Q: What does r²SCAN give for BaIn2HfF8 in P2/m, monoclinic?
A: The EFG Vzz (Ba) is 6.78 ×10²¹ V/m², the asymmetry parameter η of the Ba EFG tensor is 0.66, the magnitude of CQ(Ba) is 38.7 MHz, the highest-frequency Ba NQR line is 20.7 MHz, the EFG Vzz (In) is 6.46 ×10²¹ V/m² and the asymmetry parameter η of the In EFG tensor is 0.23.

Q: What does r²SCAN+rVV10 give for non-crystalline Ge8S50Te42 (remark: a learned potential made the glass)?
A: The mass density is 4.10 g cm⁻³.

Task: estimate the r²SCAN with HSE06 band edges result for Ir/GaSb (001) (remark: this method failed a lab check: a barrier's change between two contacts on one III–V crystal; this method failed a lab check: a barrier's change between two nitrides or other such compounds on Si or Ge).
Answer: n-SBH 0.577 eV and p-SBH -0.0394 eV

Q: What does r²SCAN + spin-orbit coupling give for hole transport in BaF4 in P2_1/m, monoclinic?
A: The thermoelectric power at 300 K and a carrier density of 1e+18 cm⁻³ is 777 μV K⁻¹, the thermoelectric power at 300 K and a carrier density of 1e+19 cm⁻³ is 578 μV K⁻¹, the thermoelectric power at 300 K and a carrier density of 1e+20 cm⁻³ is 380 μV K⁻¹ and the thermoelectric power at 300 K and a carrier density of 1e+21 cm⁻³ is 184 μV K⁻¹.

Task: estimate the HSE06 + spin-orbit coupling result for AgZn2InTe4 in I-42m.
Answer: intrinsic S at 900 K -438 μV K⁻¹

Task: estimate the r²SCAN result for RhSn2 in I4/mcm.
Answer: imaginary part of the interband dielectric function at 0.5 eV 49, imaginary part of the interband dielectric function at 0.75 eV 34, imaginary part of the interband dielectric function at 1 eV 27, imaginary part of the interband dielectric function at 1.25 eV 25, imaginary part of the interband dielectric function at 1.5 eV 26 and imaginary part of the interband dielectric function at 2 eV 21

Q: What does SevenNet-0 (machine-learned potential) give for BaLaPt2Bi2 in P-3m1, trigonal?
A: The lowest zone-center optical phonon frequency (negative if imaginary) is 16.70 cm⁻¹.

Task: estimate the r²SCAN result for GaCr4Se8 in F-43m, cubic.
Answer: magnetization 0.45 T and degree of spin polarisation at the Fermi energy 100 %